| crystal | space group | theory | electron population outside the atomic regions per formula unit |
|---|---|---|---|
| La12Ni6Ga | Im-3 | r2SCAN | 0.47 |
| Sr6Rh2Sn | Immm | r2SCAN | 0.65 |
| Ra6S5 | #12 | r2SCAN+rVV10 | 0.59 |
| Y5Ni3 | #193 | r2SCAN | 0.21 |